Simulation summary

r²SCAN predicts that a neutral O vacancy in BaHfSi3O9 (P-6c2) (site 6k at 0.42 0.28 0.25, O-rich) has a unrelaxed formation energy of 6.60 eV and a change of net moment of 0.0 μB.
r²SCAN predicts that a neutral titanium vacancy in Ti7VN8 (#225) (4a site (0, 0, 0), Ti-rich conditions) has a unrelaxed formation energy of 3.89 eV and a change of net moment of 1.2 μB.
r²SCAN predicts that a neutral oxygen vacancy in TiSi2O6 (#61) (Wyckoff position 8c at (0.17, 0.23, 0.71), O-rich limit) has a unrelaxed formation energy of 6.58 eV and a change of net moment of 0.0 μB.
r²SCAN+rVV10 gives a neutral selenium vacancy in BiInSe (#62) (Se-rich chemical potentials) a unrelaxed formation energy of 3.13 eV and a change of net moment of 0.0 μB.
r²SCAN gives a neutral platinum vacancy in PtS (platinum monosulfide) (#84) (2e site (0, 0, 0.25), under Pt-rich conditions) a unrelaxed formation energy of 2.40 eV and a change of net moment of 0.0 μB.
r²SCAN gives a neutral Co vacancy in Co2VAl (Fm-3m) (Co-rich) a unrelaxed formation energy of 2.19 eV and a change of net moment of -3 μB.
r²SCAN gives a neutral oxygen vacancy in hexagonal YGaO3 (#185) (O-rich growth, 4b site at fractional coordinates 1/3, 2/3, 0.26) a unrelaxed formation energy of 5.38 eV and a change of net moment of 0.0 μB.
r²SCAN gives a neutral oxygen vacancy in post-perovskite CaRhO3 (8f site at (0, 0.37, 0.55), O-rich conditions) a unrelaxed formation energy of 3.43 eV and a change of net moment of 0.0 μB.
r²SCAN+rVV10 gives a neutral indium vacancy in CuAu-ordered In0.5Al0.5As (In-rich chemical potentials) a unrelaxed formation energy of 4.30 eV.
r²SCAN predicts that a neutral germanium vacancy in Y3Ir2Ge3 (#63) (8f site at (0, 0.13, 0.04), Ge-rich conditions) has a unrelaxed formation energy of 2.85 eV and a change of net moment of 0.0 μB.
r²SCAN predicts that a neutral aluminum vacancy in Fe7Al12 (#2) (2i site at (0.35, 0.98, 0.16), Al-rich conditions) has a unrelaxed formation energy of 2.03 eV and a change of net moment of 0.0 μB.
r²SCAN gives a neutral Li vacancy in LiH2C5O4 (P-1) (Li-rich) a unrelaxed formation energy of 6.13 eV and a change of net moment of 1 μB.
r²SCAN predicts that a neutral barium vacancy in BaAu2P4 (#70) (Ba-rich chemical potentials) has a unrelaxed formation energy of 4.31 eV and a change of net moment of 0.0 μB.
r²SCAN predicts that a neutral palladium vacancy in YPd3S4 (#223) (Pd-rich chemical potentials) has a unrelaxed formation energy of 0.88 eV and a change of net moment of 0.0 μB.
r²SCAN predicts that a neutral tantalum vacancy in Ta6Zn7 (#166) (Wyckoff position 6c at (0, 0, 0.35), Ta-rich limit) has a unrelaxed formation energy of 2.89 eV and a change of net moment of 0.0 μB.
r²SCAN gives a neutral osmium vacancy in TiOsSi (#46) (4a site (0, 0, 0.33), Os-rich conditions) (remark: Another defect let the crystal relax to a form that is 3 meV per atom lower, so the crystal may be unstable, though in a metal so small a gain may come from the sampling of k-points) a unrelaxed formation energy of 2.08 eV and a change of net moment of 0.0 μB.